Calculated properties

Compound  Space group  Theory  Energy above the convex hull [meV per atom]  Cohesion energy [eV per atom]  Crystal density [g cm⁻³]  Formation energy per atom including spin-orbit coupling [eV per atom]
Cs2NpCl4F2  C2/m  r2SCAN+rVV10  48  4.29  4.18  -2.772
AgH4Te  C2/m  r2SCAN+rVV10  68  2.46  4.24  0.046